formula & space group & system & theory & remark & result \\
\hline
ZnS–GaP heterointerface grown on GaP(110) & - & - & HSE06+SOC & this method failed a lab check: barrier for electrons & ΔE$_c$ (GaP relative to ZnS) 0.0365 eV \\
AuAg$_3$ & Cmcm, #63 & (0 0 1)-oriented surface, 9.4 Å thick & r2SCAN & - & specific surface energy 0.88 J m⁻² \\
Mg$_2$Ag$_5$Al$_3$ & C2/m, #12 & - & r2SCAN & - & mean Bader effective charge Q$_B$ of Mg 1.57 e; mean Bader effective charge Q$_B$ of Ag -1.03 e; mean Bader effective charge Q$_B$ of Al 0.68 e \\
Ca$_2$HfMoO$_6$ & Fm$\bar{3}$m, #225 & - & PBEsol & - & electronic density of states near the Fermi level (within about 0.2 eV) 0.402 states/eV per atom \\
K$_4$La$_3$NpS$_8$ & R$\bar{3}$m, #166 & - & r2SCAN+rVV10 & - & E above hull 0.0 meV per atom; E$_{coh}$ 5.01 eV/atom; ρ 3.92 g cm⁻³; formation energy E$_f$ calculated with spin–orbit coupling (SOC) -2.122 eV/atom \\
In5As2Sb3 & Cm & neutral O interstitial, 30-atom cell & HSE06 & - & calculated highest occupied to lowest unoccupied eigenvalue gap 0.198 eV \\
La$_2$In$_2$Sn & Cmcm, #63 & - & r2SCAN & - & ρλ along the worst axis 90.9 ×10⁻¹⁶ Ω m²; current spin polarization 17 % \\
K2LiIrBr6 & P-3m1 & - & TM & - & formation enthalpy -1.31 eV/atom \\